Calculated properties

Compound, Symmetry, Method, Energy of the cheapest swap of two unlike atoms [eV]
rhombohedral KInO2, R-3m, DFT-r2SCAN, 3.64